1. Zr₆GeTe₂ (space group P-62m, No. 189): r2SCAN field gradient Vzz (Ge) -8.66 ×10²¹ V/m², field gradient's asymmetry (Ge) 0.00, quadrupole coupling size (Ge) 41.1 MHz, highest NQR line (Ge) 6.84 MHz, field gradient Vzz (Te) -0.72 ×10²¹ V/m², field gradient's asymmetry (Te) 0.00
2. La₄MnSe₇ (space group Cm, No. 8): r²SCAN+rVV10 field gradient Vzz (Mn) -2.59 ×10²¹ V/m², field gradient's asymmetry (Mn) 0.39, quadrupole coupling size (Mn) 20.7 MHz, highest NQR line (Mn) 6.02 MHz
3. melilite-type Ba₂FeGe₂O₇: r²SCAN+U field gradient Vzz (Ba) -11.2 ×10²¹ V/m², field gradient's asymmetry (Ba) 0.23, quadrupole coupling size (Ba) 63.7 MHz, highest NQR line (Ba) 32.1 MHz, field gradient Vzz (Fe) -14.6 ×10²¹ V/m², field gradient's asymmetry (Fe) 0.00
4. LiSrAsS3 (space group P21/c): r2SCAN field gradient Vzz (Li) -0.114 ×10²¹ V/m², field gradient's asymmetry (Li) 0.48, quadrupole coupling size (Li) 0.110 MHz, highest NQR line (Li) 0.057 MHz, field gradient Vzz (Sr) -4.01 ×10²¹ V/m², field gradient's asymmetry (Sr) 0.67
5. Sr₂Ca₅Mg (space group I4/mmm, No. 139): r2SCAN field gradient Vzz (Sr) -1.82 ×10²¹ V/m², field gradient's asymmetry (Sr) 0.00, quadrupole coupling size (Sr) 13.4 MHz, highest NQR line (Sr) 2.23 MHz
6. Y₃SnN₂ (space group P6₃/mmc, No. 194): r2SCAN field gradient Vzz (Sn) -35.2 ×10²¹ V/m², field gradient's asymmetry (Sn) 0.00, field gradient Vzz (N) 0.35 ×10²¹ V/m², field gradient's asymmetry (N) 0.00, quadrupole coupling size (N) 0.171 MHz, highest NQR line (N) 0.128 MHz
7. C₁₄H₁₀CuI₂O₅ (space group P-1, No. 2): r²SCAN+rVV10 field gradient Vzz (Cu) -16.0 ×10²¹ V/m², field gradient's asymmetry (Cu) 0.02, quadrupole coupling size (Cu) 85.2 MHz, highest NQR line (Cu) 42.6 MHz
8. FeRh₄Al₃ (space group P4/mmm, No. 123): r2SCAN field gradient Vzz (Fe) 2.90 ×10²¹ V/m², field gradient's asymmetry (Fe) 0.00, field gradient Vzz (Rh) -1.70 ×10²¹ V/m², field gradient's asymmetry (Rh) 0.39
9. Y2CuO4 (space group Cmce): r2SCAN field gradient Vzz (Y) 4.16 ×10²¹ V/m², field gradient's asymmetry (Y) 0.91, field gradient Vzz (Cu) -2.76 ×10²¹ V/m², field gradient's asymmetry (Cu) 0.08, quadrupole coupling size (Cu) 14.7 MHz, highest NQR line (Cu) 7.34 MHz
10. G-phase Zr₆Co₁₆Ge₇: r2SCAN field gradient Vzz (Zr) 2.91 ×10²¹ V/m², field gradient's asymmetry (Zr) 0.00, quadrupole coupling size (Zr) 12.4 MHz, highest NQR line (Zr) 3.71 MHz
11. Mg₂Ag₃Zn₄ (space group C2/m, No. 12): r2SCAN field gradient Vzz (Mg) 0.66 ×10²¹ V/m², field gradient's asymmetry (Mg) 0.25, quadrupole coupling size (Mg) 3.20 MHz, highest NQR line (Mg) 0.947 MHz
12. C₁₆H₁₄FeN₆S₄ (space group P-1, No. 2): r²SCAN+rVV10 field gradient Vzz (Fe) 13.8 ×10²¹ V/m², field gradient's asymmetry (Fe) 0.81
13. Ba₂InN (space group Cmcm, No. 63): r²SCAN+rVV10 field gradient Vzz (In) 10.9 ×10²¹ V/m², field gradient's asymmetry (In) 0.40, quadrupole coupling size (In) 204 MHz, highest NQR line (In) 33.5 MHz, field gradient Vzz (N) 0.44 ×10²¹ V/m², field gradient's asymmetry (N) 0.87
14. HfCuGe (space group Pnma, No. 62): r2SCAN field gradient Vzz (Hf) -9.79 ×10²¹ V/m², field gradient's asymmetry (Hf) 0.56, quadrupole coupling size (Hf) 798 MHz, highest NQR line (Hf) 165 MHz, field gradient Vzz (Cu) 1.50 ×10²¹ V/m², field gradient's asymmetry (Cu) 0.66
15. Rb₃Dy₃US₈ (space group R-3m, No. 166): r²SCAN+rVV10 field gradient Vzz (Rb) -6.19 ×10²¹ V/m², field gradient's asymmetry (Rb) 0.48, quadrupole coupling size (Rb) 20.0 MHz, highest NQR line (Rb) 10.4 MHz
16. C₇H₃NO₄Zn (space group Pna2₁, No. 33): r²SCAN+rVV10 field gradient Vzz (Zn) -2.21 ×10²¹ V/m², field gradient's asymmetry (Zn) 0.53, quadrupole coupling size (Zn) 6.51 MHz, highest NQR line (Zn) 1.86 MHz, field gradient Vzz (N) -6.42 ×10²¹ V/m², field gradient's asymmetry (N) 0.11
17. MgZnGa₂ (space group Pnma, No. 62): r2SCAN field gradient Vzz (Mg) 0.40 ×10²¹ V/m², field gradient's asymmetry (Mg) 0.41, quadrupole coupling size (Mg) 1.93 MHz, highest NQR line (Mg) 0.561 MHz, field gradient Vzz (Zn) -1.77 ×10²¹ V/m², field gradient's asymmetry (Zn) 0.37
18. Ta₈Mn (space group I4/mmm, No. 139): r2SCAN field gradient Vzz (Mn) 2.30 ×10²¹ V/m², field gradient's asymmetry (Mn) 0.00, quadrupole coupling size (Mn) 18.4 MHz, highest NQR line (Mn) 5.51 MHz
19. Ta₃CoB₇ (space group Cmcm, No. 63): r2SCAN field gradient Vzz (Co) 1.51 ×10²¹ V/m², field gradient's asymmetry (Co) 0.84, quadrupole coupling size (Co) 15.4 MHz, highest NQR line (Co) 3.04 MHz
20. MgZr4Ag (space group P4/mmm): r2SCAN field gradient Vzz (Mg) -1.20 ×10²¹ V/m², field gradient's asymmetry (Mg) 0.00, quadrupole coupling size (Mg) 5.78 MHz, highest NQR line (Mg) 1.73 MHz, field gradient Vzz (Ag) -4.62 ×10²¹ V/m², field gradient's asymmetry (Ag) 0.00
21. Li2SrPbSb2 (space group P-3m1): r²SCAN+rVV10 field gradient Vzz (Li) 0.053 ×10²¹ V/m², field gradient's asymmetry (Li) 0.00, quadrupole coupling size (Li) 0.052 MHz, highest NQR line (Li) 0.026 MHz, field gradient Vzz (Sr) 0.21 ×10²¹ V/m², field gradient's asymmetry (Sr) 0.00
22. Sb₂SiTe₄ (space group R-3m, No. 166): r²SCAN+rVV10 field gradient Vzz (Si) 0.23 ×10²¹ V/m², field gradient's asymmetry (Si) 0.00
23. Zr₂Cu₂GeSiP₂ (space group P-4m2, No. 115): r2SCAN field gradient Vzz (Zr) 2.10 ×10²¹ V/m², field gradient's asymmetry (Zr) 0.37, quadrupole coupling size (Zr) 8.93 MHz, highest NQR line (Zr) 2.61 MHz, field gradient Vzz (Ge) -12.7 ×10²¹ V/m², field gradient's asymmetry (Ge) 0.00
24. Ca₂AuAl₇ (space group P-4m2, No. 115): r2SCAN field gradient Vzz (Ca) 0.81 ×10²¹ V/m², field gradient's asymmetry (Ca) 0.04, quadrupole coupling size (Ca) 0.797 MHz, highest NQR line (Ca) 0.171 MHz
25. Hf₄SnPN₂ (space group P-6m2, No. 187): r2SCAN field gradient Vzz (Sn) -22.8 ×10²¹ V/m², field gradient's asymmetry (Sn) 0.00, field gradient Vzz (P) 0.72 ×10²¹ V/m², field gradient's asymmetry (P) 0.00, field gradient Vzz (N) -0.27 ×10²¹ V/m², field gradient's asymmetry (N) 0.00
26. Ho3Ni6Al2 (space group Im-3m): r2SCAN field gradient Vzz (Ni) -3.03 ×10²¹ V/m², field gradient's asymmetry (Ni) 0.13, quadrupole coupling size (Ni) 11.9 MHz, highest NQR line (Ni) 5.95 MHz, field gradient Vzz (Al) 2.13 ×10²¹ V/m², field gradient's asymmetry (Al) 0.00
27. NbVMoRu (space group P4mm): r2SCAN field gradient Vzz (Ru) -4.54 ×10²¹ V/m², field gradient's asymmetry (Ru) 0.00, quadrupole coupling size (Ru) 50.5 MHz, highest NQR line (Ru) 15.2 MHz
28. SrRhPdSn₂ (space group I-4m2, No. 119): r2SCAN field gradient Vzz (Pd) 2.59 ×10²¹ V/m², field gradient's asymmetry (Pd) 0.00, quadrupole coupling size (Pd) 41.4 MHz, highest NQR line (Pd) 12.4 MHz, field gradient Vzz (Sn) 9.74 ×10²¹ V/m², field gradient's asymmetry (Sn) 0.78
29. Sr₂In₃Sn₃ (space group Pmmm, No. 47): r2SCAN field gradient Vzz (Sr) 0.97 ×10²¹ V/m², field gradient's asymmetry (Sr) 0.38, quadrupole coupling size (Sr) 7.18 MHz, highest NQR line (Sr) 1.18 MHz
30. Sc₆CuGa₅ (space group Cmmm, No. 65): r2SCAN field gradient Vzz (Cu) -0.26 ×10²¹ V/m², field gradient's asymmetry (Cu) 0.71, quadrupole coupling size (Cu) 1.40 MHz, highest NQR line (Cu) 0.756 MHz
31. AgBiOS (space group Pcca, No. 54): r2SCAN field gradient Vzz (Ag) -13.7 ×10²¹ V/m², field gradient's asymmetry (Ag) 0.52, field gradient Vzz (Bi) -10.5 ×10²¹ V/m², field gradient's asymmetry (Bi) 0.24, quadrupole coupling size (Bi) 107 MHz, highest NQR line (Bi) 17.7 MHz
32. La2Pt4Si3Sb (space group P-4m2): r2SCAN field gradient Vzz (La) 6.17 ×10²¹ V/m², field gradient's asymmetry (La) 0.37, quadrupole coupling size (La) 30.7 MHz, highest NQR line (La) 6.49 MHz, field gradient Vzz (Sb) -16.6 ×10²¹ V/m², field gradient's asymmetry (Sb) 0.00